orthorhombic CoMnAs (Pmm2) was studied in PBE (remark: another spin order may be lower), where its total magnetic moment equals 2.96 μB/formula unit. orthorhombic Zn3Ni5 (Cmmm) was studied in r2SCAN, where its magnetic moment equals 1.09 μB per formula unit. V3MoIr2B4 (Pmm2) was studied in r2SCAN, where its net magnetic moment equals 0.00 μB/formula unit. orthorhombic Mn4CaSr2O8 (Cmmm) was studied in PBE+U (remark: another spin order may be lower), where its total magnetic moment per formula unit equals 17.66 μB. BaFeSi (P63/mmc) was studied in r2SCAN, where its magnetic moment equals 0.00 μB per formula unit. Within r2SCAN, tetragonal IrFeV2 (P4/nmm) (remark: the magnetic order is undecided) is found to have a total spin moment of 0.00 μB per formula unit. Within PBEsol, AuTh2N2 (I4/mmm) is found to have a net magnetic moment of 0.00 μB/formula unit. hexagonal Pd3V (P63/mmc) was studied in OFR2 (remark: other calculations of this phase find no net moment), where its total magnetic moment equals 1.14 μB/formula unit. Within PBE, orthorhombic MnSe (Pmc21) is found to have a magnetic moment of 0.00 μB/formula unit. Within r²SCAN+rVV10, hexagonal AuLaSb (P-6m2) is found to have a magnetic moment of 0.00 μB per formula unit. K4Si3B3O12Cl (P-43n) was studied in r²SCAN+rVV10, where its magnetic moment per formula unit equals 0.00 μB. Within r²SCAN+rVV10, cubic TlPdHfLi (F-43m) is found to have a magnetic moment per formula unit of 0.00 μB. Np2MnIr3 (R-3m) was studied in r2SCAN, where its total magnetic moment equals 4.12 μB/formula unit. trigonal RhBaSbO6 (P312) was studied in HISS (remark: other calculations of this phase find no net moment), where its net magnetic moment equals 2.00 μB per formula unit. rhombohedral CoF3 (R-3c) was studied in r2SCAN (remark: other calculations of this phase find no net moment), where its net magnetisation per formula unit equals 4.0 μ_B. tetragonal AlCu2RuSi (P4/nmm) was studied in r2SCAN, where its magnetic moment equals 0.00 μB/formula unit. Li5Cd7 (C2/m) was studied in r2SCAN, where its magnetic moment equals 0.00 μB per formula unit. tetragonal AlFeMn (P4/nmm) was studied in r2SCAN, where its magnetic moment equals 0.00 μB/formula unit. MgV4O10 (P-1) was studied in r²SCAN+U (remark: the magnetic order is undecided), where its total magnetic moment equals 2.00 μB per formula unit. rhombohedral In4YN5 (R-3m) was studied in r2SCAN, where its total magnetic moment per formula unit equals 0.00 μB. Li2Mn5Si4O14 (P1) was studied in r2SCAN (remark: another spin order may be lower), where its net magnetic moment equals 5.0 μB/formula unit. Within r2SCAN, tetragonal Sn2Ba3 (P4/mbm) (remark: the magnetic order is undecided) is found to have a total magnetic moment per formula unit of 0.44 μB. Within r2SCAN, monoclinic MoPt2O4 (P2/c) is found to have a magnetic moment of 0.00 μB per formula unit. Within r²SCAN+rVV10, RbLaS2 (R-3m) is found to have a magnetic moment per formula unit of 0.00 μB. Within r2SCAN, AlVO4-type AlPO4 (P-1) is found to have a total magnetic moment of 0.00 μB/formula unit. Within r2SCAN, La16Pd31B32C16Bi (I-42m) is found to have a net moment per formula unit of 0.00 μB. orthorhombic Ru3Ni3Co2 (Immm) was studied in PBEsol (remark: another spin order may be lower), where its total spin moment per formula unit equals 2.92 μB. monoclinic BiLaBa2O6 (P21/c) was studied in HSE06, where its magnetic moment per formula unit equals 0.00 μB. Within r²SCAN+rVV10, KGdMgTe3 (Cmcm) is found to have a net moment of 0.00 μB/formula unit. Within MS0, hexagonal Fe2AsTe (P63/mmc) (remark: another spin order may be lower) is found to have a total magnetic moment of 2.46 μB/formula unit. tetragonal CoCeSb2 (P4/nmm) was studied in r2SCAN, where its total magnetic moment equals 1.98 μB per formula unit. melilite-type MgCa2Si2O7 was studied in r²SCAN+rVV10, where its total moment μ_tot equals 0.00 μB per formula unit.